Crystal	Symmetry	Functional	Result	experimental value
orthorhombic ZrNi2B2	Cmc21	r²SCAN	E_hull 52 meV atom⁻¹; cohesive energy 6.12 eV per atom; electronic density of states at the Fermi level N(E_F) 0.58 per eV per atom; bare electronic specific heat coefficient γ 6.90 mJ/(mol K²); mass per unit volume 7.34 g/cc	-
triclinic La5Ga4SnSb10	P1	r²SCAN+rVV10	E_hull 17 meV atom⁻¹; cohesive energy 4.06 eV per atom; electronic density of states at the Fermi level N(E_F) 0.14 per eV per atom; bare electronic specific heat coefficient γ 6.6 mJ/(mol K²); mass per unit volume 6.85 g/cc; E_form (SOC) -0.832 eV per atom	LaGa0.80Sn0.20Sb2 (alloy, SmGaSb2 type, C2221): density 6.942 g/cm³ (X-ray density)
rhombohedral Zr2NiAl3	R-3m	r²SCAN	E_hull 8 meV atom⁻¹; cohesive energy 5.10 eV per atom; electronic density of states at the Fermi level N(E_F) 0.27 per eV per atom; bare electronic specific heat coefficient γ 3.78 mJ/(mol K²); mass per unit volume 5.37 g/cc	-
tetragonal V3Cr2Mn	P4/mmm	r²SCAN	E_hull 15 meV atom⁻¹; cohesive energy 4.10 eV per atom; electronic density of states at the Fermi level N(E_F) 0.71 per eV per atom; bare electronic specific heat coefficient γ 10.08 mJ/(mol K²); mass per unit volume 6.78 g/cc	-
orthorhombic Ba2Mg5In3	Ibam	r²SCAN	E_hull 41 meV atom⁻¹; cohesive energy 2.29 eV per atom; electronic density of states at the Fermi level N(E_F) 0.56 per eV per atom; bare electronic specific heat coefficient γ 13.2 mJ/(mol K²); mass per unit volume 4.07 g/cc	-
tetragonal Ca2FePdN	P4/mmm	r²SCAN	E_hull 47 meV atom⁻¹; cohesive energy 4.21 eV per atom; electronic density of states at the Fermi level N(E_F) 0.12 per eV per atom; bare electronic specific heat coefficient γ 1.45 mJ/(mol K²); mass per unit volume 4.70 g/cc	-
trigonal Sc2Pd3Cu	P-3m1	r²SCAN	E_hull 61 meV atom⁻¹; cohesive energy 4.76 eV per atom; electronic density of states at the Fermi level N(E_F) 0.59 per eV per atom; bare electronic specific heat coefficient γ 8.40 mJ/(mol K²); mass per unit volume 8.09 g/cc	-
orthorhombic CaIrP	Pmc21	r²SCAN	E_hull 60 meV atom⁻¹; cohesive energy 5.27 eV per atom; electronic density of states at the Fermi level N(E_F) 0.51 per eV per atom; bare electronic specific heat coefficient γ 3.57 mJ/(mol K²); mass per unit volume 7.52 g/cc; E_form (SOC) -1.062 eV per atom	-
Gd3OsAl3Ge2	P-62m	r²SCAN	E_hull 0.0 meV atom⁻¹; cohesive energy 5.09 eV per atom; electronic density of states at the Fermi level N(E_F) 0.23 per eV per atom; bare electronic specific heat coefficient γ 4.77 mJ/(mol K²); mass per unit volume 8.10 g/cc; E_form (SOC) -0.792 eV per atom	-
tetragonal Y2Mn3RuSi4	P-4m2	r²SCAN	E_hull 0.0 meV atom⁻¹; cohesive energy 5.03 eV per atom; electronic density of states at the Fermi level N(E_F) 0.32 per eV per atom; bare electronic specific heat coefficient γ 7.6 mJ/(mol K²); mass per unit volume 5.58 g/cc	-
tetragonal YNiPt2	P4/mmm	r²SCAN	E_hull 101 meV atom⁻¹; cohesive energy 5.84 eV per atom; electronic density of states at the Fermi level N(E_F) 0.70 per eV per atom; bare electronic specific heat coefficient γ 6.56 mJ/(mol K²); mass per unit volume 13.71 g/cc; E_form (SOC) -0.781 eV per atom	-
rhombohedral Ca2La2Pd15	R-3m	r²SCAN	E_hull 61 meV atom⁻¹; cohesive energy 4.42 eV per atom; electronic density of states at the Fermi level N(E_F) 0.69 per eV per atom; bare electronic specific heat coefficient γ 31.0 mJ/(mol K²); mass per unit volume 9.47 g/cc	-